Calculated properties

| Formula | Symmetry | Functional | Result |
|---|---|---|---|
| HfPdAl2 | Cmcm | r²SCAN | principal EFG component V_zz at the Hf site -10.0 ×10²¹ V/m²; EFG asymmetry (Hf) 0.42; Hf NQCC (absolute value) 816 MHz; maximum hafnium nuclear quadrupole resonance (NQR) frequency 172 MHz; principal EFG component V_zz at the Pd site 6.54 ×10²¹ V/m²; EFG asymmetry (Pd) 0.22 |
| Ca2AgCoN2 | Pmmm | r²SCAN | principal EFG component V_zz at the Co site -1.77 ×10²¹ V/m²; EFG asymmetry (Co) 0.89; Co NQCC (absolute value) 17.9 MHz; maximum cobalt nuclear quadrupole resonance (NQR) frequency 3.51 MHz |
| Ba5Ge2As | I4/mcm | r²SCAN | principal EFG component V_zz at the Ge site 11.7 ×10²¹ V/m²; EFG asymmetry (Ge) 0.20; Ge NQCC (absolute value) 55.5 MHz; maximum germanium nuclear quadrupole resonance (NQR) frequency 9.23 MHz; principal EFG component V_zz at the As site 4.33 ×10²¹ V/m²; EFG asymmetry (As) 0.00 |
| NaLi2VS4 | I-42m | r²SCAN | principal EFG component V_zz at the S site 2.36 ×10²¹ V/m²; EFG asymmetry (S) 0.16; S NQCC (absolute value) 3.96 MHz; maximum sulfur nuclear quadrupole resonance (NQR) frequency 1.99 MHz |
| Mg8Pt2Ge | C2/m | r²SCAN | principal EFG component V_zz at the Ge site 2.97 ×10²¹ V/m²; EFG asymmetry (Ge) 0.93; Ge NQCC (absolute value) 14.1 MHz; maximum germanium nuclear quadrupole resonance (NQR) frequency 2.18 MHz |
| bismuth ferrite | C2/c | r2SCAN+U | principal EFG component V_zz at the Bi site -39.5 ×10²¹ V/m²; EFG asymmetry (Bi) 0.24; Bi NQCC (absolute value) 403 MHz; maximum bismuth nuclear quadrupole resonance (NQR) frequency 66.9 MHz |
| BaFe2(PO4)2 | P3121 | r2SCAN+U | principal EFG component V_zz at the Ba site -4.25 ×10²¹ V/m²; EFG asymmetry (Ba) 0.09; Ba NQCC (absolute value) 24.2 MHz; maximum barium nuclear quadrupole resonance (NQR) frequency 12.1 MHz; principal EFG component V_zz at the Fe site 14.3 ×10²¹ V/m²; EFG asymmetry (Fe) 0.07 |
| TlGaSnSe3 | Cmcm | r2SCAN+rVV10 | principal EFG component V_zz at the Sn site 3.61 ×10²¹ V/m² |
| Sr3Rh7Si2 | R-3m | r²SCAN | principal EFG component V_zz at the Si site -4.14 ×10²¹ V/m²; EFG asymmetry (Si) 0.00 |
| BaPdNpTe3 | P21/m | r2SCAN+rVV10 | principal EFG component V_zz at the Ba site 2.56 ×10²¹ V/m²; EFG asymmetry (Ba) 0.22; Ba NQCC (absolute value) 14.6 MHz; maximum barium nuclear quadrupole resonance (NQR) frequency 7.35 MHz; principal EFG component V_zz at the Pd site -8.37 ×10²¹ V/m²; EFG asymmetry (Pd) 0.95 |
| Ca2AgSb | P4/mmm | r2SCAN+rVV10 | principal EFG component V_zz at the Ca site 0.49 ×10²¹ V/m²; EFG asymmetry (Ca) 0.88; Ca NQCC (absolute value) 0.482 MHz; maximum calcium nuclear quadrupole resonance (NQR) frequency 0.095 MHz; principal EFG component V_zz at the Ag site -4.63 ×10²¹ V/m²; EFG asymmetry (Ag) 0.00 |
| calcium orthogermanate | Fddd | r²SCAN | principal EFG component V_zz at the Ca site -4.82 ×10²¹ V/m²; EFG asymmetry (Ca) 0.46; Ca NQCC (absolute value) 4.76 MHz; maximum calcium nuclear quadrupole resonance (NQR) frequency 0.997 MHz; principal EFG component V_zz at the Ge site 5.72 ×10²¹ V/m²; EFG asymmetry (Ge) 0.68 |
| MnFeGe | P-62m | r²SCAN | principal EFG component V_zz at the Mn site 2.80 ×10²¹ V/m²; EFG asymmetry (Mn) 0.93; Mn NQCC (absolute value) 22.4 MHz; maximum manganese nuclear quadrupole resonance (NQR) frequency 5.99 MHz; principal EFG component V_zz at the Fe site -1.76 ×10²¹ V/m²; EFG asymmetry (Fe) 0.23 |
| ZrPd8Sn2 | C2/m | r²SCAN | principal EFG component V_zz at the Zr site -2.11 ×10²¹ V/m²; EFG asymmetry (Zr) 0.55; Zr NQCC (absolute value) 8.98 MHz; maximum zirconium nuclear quadrupole resonance (NQR) frequency 2.56 MHz; principal EFG component V_zz at the Sn site 9.88 ×10²¹ V/m²; EFG asymmetry (Sn) 0.82 |
| RbPu(SO4)2 | P2/c | r2SCAN+U | principal EFG component V_zz at the Rb site -3.24 ×10²¹ V/m²; EFG asymmetry (Rb) 0.68; Rb NQCC (absolute value) 10.5 MHz; maximum rubidium nuclear quadrupole resonance (NQR) frequency 5.62 MHz; principal EFG component V_zz at the S site -2.98 ×10²¹ V/m²; EFG asymmetry (S) 0.87 |
| Sc6RuAl | I4/mmm | r²SCAN | principal EFG component V_zz at the Ru site 1.69 ×10²¹ V/m²; EFG asymmetry (Ru) 0.20; Ru NQCC (absolute value) 18.8 MHz; maximum ruthenium nuclear quadrupole resonance (NQR) frequency 5.60 MHz; principal EFG component V_zz at the Al site -0.92 ×10²¹ V/m²; EFG asymmetry (Al) 0.06 |